Crystal  Space group  Functional  Bulk modulus in HSE06 [GPa]  Shear modulus in HSE06 [GPa]  Young's modulus in HSE06 [GPa]
trigonal TlSbO3  P-31c  HSE06+D3  44  27  66
monoclinic calcium aluminum fluoride (CaAl2F8)  P21/m  DFT-HSE06  25  38  76